Er2S2Se (space group Immm, #71) was studied in HSE06+D3 (remark: 4f moments left out), where its net moment equals 0.00 μB/formula unit.

matlockite-type lanthanum oxychloride was studied in r2SCAN, where its net moment equals 0.00 μB/formula unit.

Au2Zn intermetallic (space group I4/mmm, #139) was studied in r2SCAN, where its net moment equals 0.00 μB/formula unit.

Within r2SCAN, the silver manganese tin telluride Ag2MnSnTe4 (space group I-42m, #121) is found to have a net moment of 0.00 μB/formula unit.

Within r²SCAN+U, the thallium silver plutonium oxide Tl3AgPu2O9 (space group P-3m1, #164) is found to have a net moment of 0.00 μB/formula unit.

Ag2BaS4Si (space group I222, #23) was studied in r²SCAN+rVV10, where its net moment equals 0.00 μB/formula unit.

Within r2SCAN, full-Heusler AlFe2Nb is found to have a net moment of 0.00 μB/formula unit.

the nickel palladium telluride NiPdTe2 (space group Immm, #71) was studied in r²SCAN+rVV10, where its net moment equals 0.00 μB/formula unit.